Calculated properties

Sc2Ti2N3 [C2/m], (20-1) surface, ending in Sc over N / r²SCAN / workfunction: 3.47 eV
Mg2BN2Br [C2/c], holes / HSE06+SOC / Seebeck coefficient at 900 K and a carrier concentration of 1e+18 cm⁻³: 782 μV K⁻¹ / Seebeck coefficient at 900 K and a carrier concentration of 1e+19 cm⁻³: 584 μV K⁻¹ / Seebeck coefficient at 900 K and a carrier concentration of 1e+20 cm⁻³: 386 μV K⁻¹ / Seebeck coefficient at 900 K and a carrier concentration of 1e+21 cm⁻³: 192 μV K⁻¹
Cu-Pt-Ni compound Cu5PtNi2 [I4/mmm] / vdW-DF3-opt1 / average volume per atom: 11.6 Å^3/atom
Cs2PbCl6 [Fm-3m], at 300 K / r2SCAN+rVV10 / percentage ratio of third-order to harmonic forces under classical thermal sampling: 25 / percentage contribution of four-phonon processes to the scattering of heat-carrying phonons: 14 / percent of lattice heat conduction due to interband phonon tunneling: 17
yttrium silver telluride (YAgTe2) [P-421m], (101) surface plane, terminated by Te over AgTe, from the bulk band edges / r2SCAN+rVV10 / surface electron affinity: 4.18 eV
gallium aluminum antimonide (Ga2AlSb3) [I-4m2] / r2SCAN+rVV10 / phonon free energy Fph(50 K): 30 meV per atom / phonon free energy Fph(100 K): 24 meV per atom / phonon free energy Fph(298 K): -30 meV per atom / phonon free energy Fph(600 K): -173 meV per atom / phonon free energy Fph(1000 K): -422 meV per atom
Ca2Au3Zn2 [C2/m] / r²SCAN / PDOS(EF) of calcium 3d orbitals per eV per atom of Ca: 0.53 / PDOS(EF) of gold 5d orbitals per eV per atom of Au: 0.056 / PDOS(EF) of zinc 3d orbitals per eV per atom of Zn: 0.007
lithium scandium carbide (LiScC) [F-43m], -1% uniaxial strain along [111] / SCAN / average volume per atom: 12.4 Å^3/atom
bismuth telluride (BiTe) [Fm-3m] / GGA-PBEsol / ρ_calc: 8.580 g/cc / mean NN distance: 3.194 Å / a: 6.387 Å / average nearest-neighbor distance at the 6-coordinate Bi site: 3.194 Å; vs lab value: a = 6.47 Å (halite, 298 K); BiTe (tsumoite, P-3m1): density 8.16 g/cm³ (natural mineral, directly measured)
hexagonal cobalt(0001) on top of palladium(111) / r2SCAN+rVV10 / W_sep: 4.34 J/m² / d_min (film–substrate): 2.41 Å / Φ(Co) − Φ(Pd): -0.06 eV
NH4F·NH3 [Pca21] / r2SCAN+rVV10 / elastic constant C44: 8.3 GPa / elastic constant C55: 7.3 GPa / elastic constant C66: 8.2 GPa
Ir-Co-Pt compound IrCo3Pt [R3m] / LDA / magnetic moment: 1.04 μB/atom